At the r2SCAN+U level, orthorhombic BMg$_{2}$O$_{5}$Ti (space group Pbam) shows a net magnetic moment of 0.00 μB per formula unit.